Calculated properties

Task: estimate the r2SCAN+rVV10 shifted to the HSE06 gap result for NaSnP (P3m1).
Answer: calculated onset above band gap 0.95 eV, onset of direct absorption at 10 per μm 2.28 eV, direct absorption at 589 nm 1.5 per μm and efficiency of an ideal solar cell 0.5 μm thick by direct absorption 10.4 %

Q: What does r2SCAN+U+rVV10 shifted to the HSE06 gap give for TlSrMnCl6 (P-3)?
A: The calculated onset above band gap is 0.10 eV, the onset of direct absorption at 10 per μm is 1.93 eV, the direct absorption at 589 nm is 12 per μm and the efficiency of an ideal solar cell 0.5 μm thick by direct absorption is 25.8 %.

Q: What does r2SCAN+rVV10 shifted to the HSE06 gap give for C18H10Br2N2O4 (P2_1/c)?
A: The calculated onset above band gap is 0.14 eV, the onset of direct absorption at 10 per μm is 2.69 eV, the direct absorption at 589 nm is 1.2 per μm and the efficiency of an ideal solar cell 0.5 μm thick by direct absorption is 17.5 %.

Q: What does r2SCAN shifted to the HSE06 gap give for AgCrSnS4 (Imma)?
A: The calculated onset above band gap is 0.06 eV, the onset of direct absorption at 10 per μm is 2.42 eV, the direct absorption at 589 nm is 3.6 per μm and the efficiency of an ideal solar cell 0.5 μm thick by direct absorption is 30.3 %.

Q: What does r2SCAN+rVV10 shifted to the HSE06 gap give for Ba2Sb4SiS10 (P4_2/mbc)?
A: The calculated onset above band gap is 0.52 eV, the onset of direct absorption at 10 per μm is 3.02 eV, the direct absorption at 589 nm is 0.00 per μm and the efficiency of an ideal solar cell 0.5 μm thick by direct absorption is 8.8 %.

Q: What does r2SCAN+rVV10 shifted to the HSE06 gap give for Sr2Cu2ThSe5 (C2/m)?
A: The calculated onset above band gap is 0.20 eV, the onset of direct absorption at 10 per μm is 2.99 eV, the direct absorption at 589 nm is 3.1 per μm and the efficiency of an ideal solar cell 0.5 μm thick by direct absorption is 23.8 %.

Task: estimate the r2SCAN shifted to the HSE06 gap result for AgGa5Se4S4 (P-42m).
Answer: calculated onset above band gap 0.44 eV, onset of direct absorption at 10 per μm 3.60 eV, direct absorption at 589 nm 2.0 per μm and efficiency of an ideal solar cell 0.5 μm thick by direct absorption 17.0 %

Task: estimate the r2SCAN shifted to the HSE06 gap result for Mg2ScNbN4 (P2/m).
Answer: calculated onset above band gap 0.54 eV, onset of direct absorption at 10 per μm 2.71 eV, direct absorption at 589 nm 1.5 per μm and efficiency of an ideal solar cell 0.5 μm thick by direct absorption 21.1 %